WSe3O12 [No. 5], uniaxially strained by -1% along [001] by HSE → d_max from O to its first coordination shell 1.911 Å, average lateral strain 0.229 %
Rh2O3(II)-type Ga2O3, uniaxially strained by +1% along [001] by HSE → d_max from O to its first coordination shell 2.115 Å, average lateral strain -0.280 %
BeCd2O3 [No. 44] by HSE → d_max from O to its first coordination shell 1.820 Å
Hg7O3Cl2 [Pbcm], +2% biaxial strain in the (001) plane by HSE → d_max from O to its first coordination shell 2.316 Å, lattice strain Δd/d_0 of the (001) planes -2.938 %
ordered Ba0.25Ca0.75O [No. 65], at a pressure of 6 GPa by HSE → d_max from O to its first coordination shell 2.571 Å, volume strain ε_V -5.212 %